Simulation summary

Zn2CoF6 (C2/c, monoclinic) by r²SCAN+U -> C46 0.1 GPa
Ca2Ag3Zn2 (C2/m) by r²SCAN -> C44 37.6 GPa, C55 15.1 GPa, C66 28.6 GPa, C15 1.3 GPa, C25 3.8 GPa, C35 5.0 GPa
Y3Rh7Cu2 (R-3m, rhombohedral) by r²SCAN -> C11 267 GPa, C12 137 GPa, C13 107 GPa, C33 283 GPa, C44 45.1 GPa, C14 17.7 GPa
Y4AgAl12 (Im-3m, cubic) by r²SCAN -> C11 153 GPa, C12 46.5 GPa, C44 59.2 GPa
Ti2PdGe2 (C2/m, monoclinic) by r²SCAN -> C46 6.5 GPa
BaSn2O3 (Cmcm, orthorhombic) by r²SCAN -> C44 18.5 GPa, C55 34.1 GPa, C66 7.1 GPa
LaCo2Ni3 (Pmma, orthorhombic) by r²SCAN -> C44 50.1 GPa, C55 56.9 GPa, C66 61.0 GPa
Y2Pd2In (P4/mbm, tetragonal) by r²SCAN -> C11 133 GPa, C12 74.1 GPa, C13 73.6 GPa, C33 121 GPa, C44 43.1 GPa, C66 40.8 GPa
MgNiW2O8 (P1, triclinic) by r²SCAN+U -> C44 66.4 GPa, C55 66.1 GPa, C66 72.2 GPa, C14 -4.1 GPa, C15 -25.7 GPa, C16 9.2 GPa
LiCl·H2O (Cmcm, orthorhombic) by r²SCAN -> C11 53.6 GPa, C12 17.3 GPa, C13 19.8 GPa, C22 43.4 GPa, C23 22.3 GPa, C33 55.0 GPa
Ba2Ag3Zn4In (P-4m2) by r²SCAN -> C11 73.2 GPa, C12 25.3 GPa, C13 46.6 GPa, C33 60.6 GPa, C44 14.5 GPa, C66 4.3 GPa
NbGe2 (Fddd, orthorhombic) by r²SCAN -> C11 301 GPa, C12 70.9 GPa, C13 99.5 GPa, C22 190 GPa, C23 93.1 GPa, C33 370 GPa
Cu6AuZn2 (C2/m, monoclinic) by r²SCAN -> C11 204 GPa, C12 138 GPa, C13 109 GPa, C22 173 GPa, C23 140 GPa, C33 194 GPa
Ba5Sr4Ca3 (P-1) by r²SCAN -> C11 19.3 GPa, C12 5.3 GPa, C13 7.6 GPa, C22 24.6 GPa, C23 2.7 GPa, C33 24.9 GPa
Ba3Ni2Sb4 (C2/m) by r²SCAN+rVV10 -> C11 69.0 GPa, C12 19.4 GPa, C13 19.2 GPa, C22 78.6 GPa, C23 29.1 GPa, C33 58.4 GPa
LaSbO4 (P2_1/c, monoclinic) by r²SCAN -> C44 103 GPa, C55 51.2 GPa, C66 24.6 GPa, C15 -4.1 GPa, C25 0.0 GPa, C35 -9.6 GPa